formula & symmetry & functional & result \\
\hline
Sr2CuAu3Sb4 & P-4m2 & r²SCAN+rVV10 & unit-cell volume (10 atoms) 247.1 Å³ \\
rhombohedral rubidium hexafluororuthenate(V) & R$\bar{3}$ & r²SCAN & unit-cell volume (hexagonal axes, Z = 3) 376.3 Å³ \\
tetragonal FNaRb$_{2}$Te & P4/mmm & r²SCAN & unit cell volume 150.7 Å³; number of atoms in the cell 5 \\
orthorhombic Ag$_{2}$HgPbS$_{2}$Te$_{2}$ & Fmm2 & SOGGA & volume of the unit cell 911.1 Å³; number of formula units Z 4; volume per atom 28.47 Å³ \\
hexagonal Li-Cu-Be compound LiCuBe$_{5}$ & P$\bar{6}$m2 & r²SCAN & cell volume V 63.07 Å³; number of formula units Z 1 \\
orthorhombic ScBa$_{2}$TaO$_{6}$ (scandium barium tantalum oxide) & Pmm2 & PW91 & unit cell volume (Z = 1) 143.2 Å³; volume per atom 14.32 Å³ \\
monoclinic KLaTi$_{2}$O$_{6}$ (potassium lanthanum titanium oxide) & C2/m & PBEsol & conventional cell volume 333.1 Å³; number of formula units Z 2; volume per atom 16.65 Å³ \\
monoclinic AsGa$_{4}$P$_{3}$ & Cm & LDA & volume of the unit cell 329.7 Å³; number of formula units Z 2; volume per atom 20.61 Å³ \\
cubic U$_{3}$As$_{4}$ (uranium arsenide) & I$\bar{4}$3d & PET-OMat-S (machine-learned potential) & unit-cell volume (Z = 4) 612.7 Å³ \\
tetragonal RbMgSb (rubidium magnesium antimonide) & P4/nmm & PBE & unit-cell volume (Z = 2) 209.0 Å³ \\
W7Ni6 & R-3m & PET-OMat-S (machine-learned potential) & conventional cell volume (hexagonal axes) 524.5 Å³; number of formula units Z 3 \\
ScGaN2 & P3m1 & MACE-MPA-0+D3(BJ) (machine-learned potential) & unit cell volume 50.72 Å³; number of atoms in the cell 4; volume per atom 12.68 Å³ \\
trigonal B$_{4}$Ba$_{2}$In$_{4}$LaN$_{4}$ & P3m1 & r²SCAN & unit cell volume 320.7 Å³; number of atoms in the cell 15 \\
orthorhombic Ca-La-Zn compound CaLa$_{2}$Zn & Immm & PET-OMAD-S (machine-learned potential) & cell volume V (Z = 2) 235.2 Å³; volume per atom 29.40 Å³ \\
tetragonal Li-In compound LiIn & P4/mmm & PBE+D3(BJ) & cell volume 36.76 Å³; number of atoms in the cell 2 \\
orthorhombic SrFeN$_{2}$ (strontium iron nitride) & Cmce & PBEsol & unit-cell volume 434.6 Å³; number of formula units Z 8 \\
trigonal Pb$_{2}$Cd$_{3}$SnS$_{6}$ (lead cadmium tin sulfide) & P3m1 & MS-PBEl & unit-cell volume 280.0 Å³; number of formula units Z 1 \\
cubic Ba$_{4}$Ag$_{3}$Ge$_{20}$ (barium silver germanide) & Pm$\bar{3}$n & rev-vdW-DF2 & unit cell volume (Z = 2) 1299 Å³; volume per atom 24.05 Å³ \\
trigonal Sc$_{3}$MgO (scandium magnesium oxide) & P3m1 & r²SCAN & cell volume (Z = 1) 94.55 Å³ \\
rhombohedral Tm-Pt compound Tm$_{3}$Pt$_{4}$ & R$\bar{3}$ & r²SCAN & unit cell volume (hexagonal axes, Z = 6) 820.7 Å³; volume per atom 19.54 Å³ \\
shortite C$_{3}$Ca$_{2}$Na$_{2}$O$_{9}$ & - & PBE0 & cell volume (Z = 2) 390.1 Å³; volume per atom 12.19 Å³ \\
HT-GePtTi & - & r²SCAN & conventional cell volume 186.8 Å³; number of atoms in the cell 12; volume per atom 15.57 Å³ \\
rhombohedral Zr$_{2}$GaP (zirconium gallium phosphide) & R$\bar{3}$m & HSE06 & cell volume (hexagonal axes, 12 atoms) 230.5 Å³ \\
tetragonal Mg-Au-Cu compound Mg$_{4}$AuCu & I422 & r²SCAN & unit cell volume (12 atoms) 226.3 Å³; volume per atom 18.86 Å³ \\